DFT results

[r²SCAN] scheelite-type KTcO4 [I41/a], (001) surface, ending in 2 O over KTc: change in distance of the outermost O atoms from the slab midplane on relaxation = -0.04 Å
[r²SCAN] CuNiAsS2 [Cmc2_1]: reflectance (λ = 450 nm) = 44 %, reflectance (λ = 550 nm) = 44 %, reflectance (λ = 633 nm) = 48 %, reflectance (λ = 650 nm) = 48 %
[r²SCAN] ZrVGe [I4/mmm]: formation energy = -0.76 eV atom⁻¹
[r2SCAN+rVV10] gamma-GeSe, 600 K: median phonon MFP for thermal transport = 15 nm, median group velocity of heat-carrying phonons = 1.9 km/s, κ-weighted median phonon relaxation time = 6.1 ps
[r2SCAN with HSE06 band edges] InGaAs2(110) contacted by Ti2Ga3 (remark: this method failed its lab check): ΦBn = -0.19 eV, ΦBp = 0.71 eV
[r²SCAN] InTaO4 [I4_1md] (remark: signs depend on the cell's orientation): piezoelectric strain tensor component d15 = 1.5 pC/N, piezoelectric strain tensor component d31 = -0.1 pC/N, piezoelectric strain tensor component d33 = -1.3 pC/N
[r²SCAN] Ag3Zn2 [Immm]: main component Vzz of the EFG tensor at Zn = 0.57 ×10²¹ V/m², Zn-site field-gradient asymmetry parameter = 0.29, size of the Zn NMR quadrupolar coupling CQ = 1.67 MHz, highest ν_NQR(Zn) = 0.493 MHz
[r²SCAN] Y2Pt4In3Si [P-4m2]: incompressibility = 123 GPa
[r²SCAN] Heusler ScPd2Al [Fm-3m]: ρ(300 K) = 20.0 μΩ cm
[r²SCAN] Y7Zr8N16 [R-3m], (0001) slab: work function Φ = 6.27 eV
[r2SCAN, with independent particles] La2C [R-3m]: film k at 193 nm = 1.72, 193 nm refractive index (RI) of the film = 1.32, film thickness required to reach an optical density of 3 at 193 nm = 64 nm
[AM05] Ta2W3 [R-3m]: density of electronic states g(E) within roughly 0.2 eV on either side of the Fermi level = 0.529 states/eV per atom
[r²SCAN] Rb2Li14Pb3O14 [Immm]: elastic constant C44 = 42.3 GPa, elastic constant C55 = 57.2 GPa, elastic constant C66 = 38.1 GPa
[r²SCAN] Ba2BiAlS5 [Pnma]: r2SCAN band gap without spin-orbit coupling = 2.85 eV
[r2SCAN+rVV10 shifted to the HSE06 gap] Ca(NH3)2Cl2 [Imma]: refractive index at 589 nm for light polarized along a = 1.62, refractive index nb at 589 nm = 1.57, refractive index for 589 nm light polarised parallel to the c-axis = 1.61
[r²SCAN] RhPt2B [Pmmn]: formation energy = -0.21 eV atom⁻¹
[r2SCAN + SOC] KAsOF4 [P2_1/c], conduction-band electrons: maximum power factor per unit relaxation time (PF/τ) at 300 K = 3.9 ×10¹⁰ W/(m K² s), maximum power factor per unit relaxation time (PF/τ) at 600 K = 9.5 ×10¹⁰ W/(m K² s), maximum power factor per unit relaxation time (PF/τ) at 900 K = 15 ×10¹⁰ W/(m K² s)
[r2SCAN+rVV10] Al2PuCl8 [C2/c]: magnetic moment on the plutonium atom = 5.48 μB
[r²SCAN] RhPdCuGe [F-43m]: mean Rh Bader volume = 15.6 Å3, mean Pd Bader volume = 15.1 Å3, mean Cu Bader volume = 10.4 Å3, mean Ge Bader volume = 12.7 Å3
[r²SCAN] Sc5TiPd6 [Immm]: Sc 3d electron count per atom (filled states) = 1.7, occupied Sc 3d band center relative to the Fermi level = -2.48 eV, Ti 3d electron count per atom (filled states) = 2.7, occupied Ti 3d band center relative to the Fermi level = -2.21 eV, Pd 4d electron count per atom (filled states) = 9.3, occupied Pd 4d band center relative to the Fermi level = -3.78 eV
[r²SCAN] C15 LuFe2 [Fd-3m]: formation energy = -0.04 eV atom⁻¹
[r2SCAN+U] knorringite (Mg3Cr2Si3O12), 300 K: third-order force as a percentage of the second-order force for classical thermal displacements = 13, percent 4-phonon contribution to τ⁻¹ of heat-carrying phonons = 10, percentage of lattice thermal conductivity from wave-like tunnelling = 60
[r²SCAN] MgNb4Pt5 [P4/mmm]: elastic constant C11 = 420 GPa, elastic constant C12 = 87.3 GPa, elastic constant C13 = 147 GPa, elastic constant C33 = 352 GPa, elastic constant C44 = 140 GPa, elastic constant C66 = 59.5 GPa
[r²SCAN] BaAu2GeSe2S2 [C2]: NLO coefficient d_powder = 21.4 pm/V, largest second-harmonic generation d coefficient for all-parallel polarisations = 30.9 pm/V, Miller's rule coefficient Δ = 0.111 pm/V
[r2SCAN+rVV10] TaS2 [P6_3/mmc]: E_exfol = 22.1 meV Å⁻², E_exf = 70 meV atom⁻¹, ionisation energy I of the free-standing layer = 6.13 eV
[the RPA on formation and cohesion (on r2SCAN's orbitals)] Ca2C2Te [R-3m]: RPA formation energy = -0.77 eV atom⁻¹, cohesive energy E_coh from ACFDT-RPA = 4.68 eV atom⁻¹
[HSE06] C10H12N2O4Zn [P2/c]: calculated lowest direct bandgap = 4.68 eV, calculated fundamental gap including spin–orbit effects = 4.66 eV
[r²SCAN] HfCu2Zn3 [P6_3/mmc]: small-sphere absorption in water over the 400–700 nm range = 17 μm²/μm³, small-sphere absorption in water over the 700–1350 nm range = 4.0 μm²/μm³
[r2SCAN+U] Ni2ScGeO6 [P1]: elastic constant C11 = 335 GPa, elastic constant C12 = 159 GPa, elastic constant C13 = 136 GPa, elastic constant C22 = 334 GPa, elastic constant C23 = 135 GPa, elastic constant C33 = 319 GPa
[r²SCAN] Ba2YBiO6 [C2/m]: magnetic moment per atom = 0.00 μB per atom
[r²SCAN] Cu2CdGeSe2Te2 [Fmm2]: mean atomic volume = 25.8 Å3/atom
[r²SCAN] Ga2AlN3 [Imm2], (010) slab: specific surface energy = 2.04 J m-2